Calculated properties

We ran DFT-PBEsol on the yttrium indium aluminum sulfide Y2InAlS6 (space group R3) and found that its volume of the conventional unit cell (hexagonal axes) is 655.4 Å³, its number of formula units Z is 3 and its volume per atom is 21.85 Å³.
When hexagonal HfRuP is calculated with DFT (r2SCAN), the volume of the conventional unit cell is 133.7 Å³, the number of formula units Z is 3 and the volume per atom is 14.86 Å³.
We ran r2SCAN+rVV10+SOC on intermetallic Rh4Sn3Pb5 (space group P-43m) and found that its volume of the conventional unit cell is 272.1 Å³ and its number of atoms in the cell is 12.
When intermetallic Ni3In2Sn (space group R32) is calculated with DFT (r2SCAN), the volume of the conventional unit cell (hexagonal axes) is 618.9 Å³ and the number of atoms in the cell is 36.
When α-KrF2 (space group I4/mmm) is calculated with rVV10, the volume of the conventional unit cell is 109.6 Å³ and the number of atoms in the cell is 6.
We ran PET-OMAD-S (machine-learned potential) on TiRu2Al (space group P4/mmm) and found that its volume of the conventional unit cell (Z = 1) is 54.45 Å³ and its volume per atom is 13.61 Å³.
When Cs12O3Te2 (space group P21/m) is calculated with r2SCAN+rVV10, the volume of the conventional unit cell is 1674 Å³, the number of atoms in the cell is 34 and the volume per atom is 49.24 Å³.
We ran MACE-MPA-0 (machine-learned potential) on the rhenium telluride ReTe2 (space group Pa-3) and found that its volume of the conventional unit cell is 278.8 Å³, its number of atoms in the cell is 12 and its volume per atom is 23.23 Å³.
We ran DFT-PBEsol on intermetallic CaAgTl2Al (space group F222) and found that its volume of the conventional unit cell is 482.7 Å³ and its number of atoms in the cell is 20.
We ran DFT (r2SCAN) on AgAl (space group Cmmm) and found that its volume of the conventional unit cell is 66.96 Å³ and its number of formula units Z is 2.
We ran TM on Nb5Ta2 (space group R-3m) and found that its volume of the conventional unit cell (hexagonal axes) is 375.0 Å³ and its number of formula units Z is 3.
When the hafnium zirconium tungsten nitride HfZrW2N4 (space group I-4m2) is calculated with PET-MAD-S 1.6 (machine-learned potential), the volume of the conventional unit cell is 174.3 Å³ and the number of atoms in the cell is 16.
When C9H6AuClN3PS3 (space group P-1) is calculated with r2SCAN+D4, the volume of the conventional unit cell (Z = 2) is 671.2 Å³.
We ran DFT-PBEsol on intermetallic NaYBi6 (space group P4/mmm) and found that its volume of the conventional unit cell (Z = 1) is 232.4 Å³.
When the cadmium nickel telluride CdNiTe2 (space group R-3m) is calculated with vdW-DF, the volume of the conventional unit cell (hexagonal axes) is 309.9 Å³ and the number of formula units Z is 3.
We ran DFT (r2SCAN) on intermetallic La3Au4Sn2 (space group C2/m) and found that its volume of the conventional unit cell (18 atoms) is 459.0 Å³.
When the lutetium lead oxide Lu2Pb2O7 (space group Fd-3m) is calculated with DFT-PBEsol, the volume of the conventional unit cell is 1172 Å³, the number of atoms in the cell is 88 and the volume per atom is 13.32 Å³.
When RbNaS3 (space group Cmc21) is calculated with MACE-MPA-0+D3(BJ) (machine-learned potential), the volume of the conventional unit cell (Z = 4) is 538.6 Å³ and the volume per atom is 26.93 Å³.
When Hf2N2S (space group P63/mmc) is calculated with DFT (r2SCAN), the volume of the conventional unit cell (10 atoms) is 142.0 Å³.
We ran DFT (r2SCAN) on intermetallic Ir2HfIn (space group I4/mmm) and found that its volume of the conventional unit cell (8 atoms) is 134.8 Å³.
When the magnesium cadmium zinc telluride MgCd2Zn2Te5 (space group R3m) is calculated with DFT (r2SCAN), the volume of the conventional unit cell (hexagonal axes) is 967.4 Å³ and the number of atoms in the cell is 30.
We ran DFT-PBEsol on Sr4TaSbN2O6 (space group Amm2) and found that its volume of the conventional unit cell (28 atoms) is 407.7 Å³ and its volume per atom is 14.56 Å³.
We ran DFT (r2SCAN) on bcc In and found that its volume of the conventional unit cell (2 atoms) is 52.76 Å³ and its volume per atom is 26.38 Å³.
When Al4CO4 (space group I-4) is calculated with DFT (r2SCAN), the volume of the conventional unit cell is 210.1 Å³ and the number of formula units Z is 2.
When Hg2STe (space group R3m) is calculated with SevenNet-l3i5 (machine-learned potential), the volume of the conventional unit cell (hexagonal axes) is 383.5 Å³ and the number of atoms in the cell is 12.
When the lead hafnium niobium oxide Pb3HfNb2O9 (space group Cmmm) is calculated with WC, the volume of the conventional unit cell (30 atoms) is 404.0 Å³.
We ran PET-OMat-S (machine-learned potential) on Sm2Te3 (space group Pnma) and found that its volume of the conventional unit cell is 640.1 Å³ and its number of formula units Z is 4.
We ran DFT (r2SCAN) on CaPt2Ge2 (space group I4/mmm) and found that its volume of the conventional unit cell (Z = 2) is 189.6 Å³.
We ran PET-MAD-S 1.6+D3(BJ) (machine-learned potential) on rock-salt CaS (space group Fm-3m) and found that its volume of the conventional unit cell (Z = 4) is 182.4 Å³.
When the zirconium titanium molybdenum nitride ZrTi2MoN4 (space group R3m) is calculated with DFT (r2SCAN), the volume of the conventional unit cell (hexagonal axes, 24 atoms) is 247.0 Å³.
We ran DFT (r2SCAN) on the barium tin fluoride BaSnF6 (space group R-3m) and found that its volume of the conventional unit cell (hexagonal axes, 24 atoms) is 363.1 Å³.
We ran HSEsol on La16Mo7TeO48 (space group Cm) and found that its volume of the conventional unit cell is 2254 Å³ and its number of atoms in the cell is 144.